CaYPt2 [P4/mmm]; r2SCAN meta-GGA; formation energy from the elements -1.14 eV/atom
rhombohedral NiTeF₆ [#148]; r²SCAN+U; density of states effective mass for electrons 8.5 m₀; effective density of states at the conduction band edge at room temperature 6.2e+20 cm⁻³; energy distance to the next-lowest conduction band with the same spin orientation 0.05 eV; hole effective mass 3.7 m₀; hole DOS effective mass 4.9 m₀; 300 K effective density of valence-band states NV 2.7e+20 cm⁻³